Computed values

formula, symmetry, theory, bulk modulus K [GPa]
Ba3Sr3P3I2Cl, Cm, GGA-PBEsol, 30